We ran QSGW with the vertex on Cu2CdGeTe3S (Cm) and found that its fundamental gap from vertex-corrected quasiparticle self-consistent GW is 0.97 eV and its minimum direct band gap from QSGW with vertex corrections is 0.97 eV.
We ran QSGW with the vertex on ordered InSb₀.₅P₀.₅ (I4̄2d, tetragonal) and found that its fundamental gap from vertex-corrected quasiparticle self-consistent GW is 0.71 eV and its minimum direct band gap from QSGW with vertex corrections is 0.71 eV.